DFT results

KLiSe [P4/nmm]; GGA-PBEsol; volume of the unit cell: 143.3 Å³; number of atoms in the cell: 6
L12 ZrAl3 [Pm-3m]; MACE-MPA-0 (machine-learned potential); volume of the unit cell (4 atoms): 68.59 Å³
LiZnBN$_{2}$ [I$\bar{4}$m2]; AM05+U; volume of the unit cell: 114.7 Å³; number of atoms in the cell: 10
La$_{2}$IrO$_{6}$ [P2$_{1}$/c]; r2SCAN meta-GGA; volume of the unit cell (Z = 2): 264.1 Å³
Pd$_{2}$PtSn$_{4}$ [C2/m]; MACE-MPA-0 (machine-learned potential); volume of the unit cell: 309.2 Å³; number of formula units Z: 2
Al$_{3}$PAsSb [P3m1]; GGA-PBE; volume of the unit cell (Z = 1): 148.2 Å³
CrFe2AlB4 [Pmmm]; r2SCAN meta-GGA; volume of the unit cell: 68.24 Å³; number of atoms in the cell: 8
Sr5CaAg6 [Immm]; r2SCAN meta-GGA; volume of the unit cell (Z = 2): 692.2 Å³
Mg$_{5}$Ni$_{6}$Ge [Immm]; r2SCAN meta-GGA; volume of the unit cell: 320.6 Å³; number of atoms in the cell: 24
CaYZn$_{2}$Ga$_{4}$ [Amm2]; r2SCAN+SOC; volume of the unit cell: 302.7 Å³; number of atoms in the cell: 16; volume per atom: 18.92 Å³
Ti$_{3}$Al [Fmmm]; HSE06 hybrid DFT; volume of the unit cell (Z = 4): 265.1 Å³
LaMg$_{3}$InAs$_{4}$ [Pnma]; r2SCAN+rVV10; volume of the unit cell (36 atoms): 948.2 Å³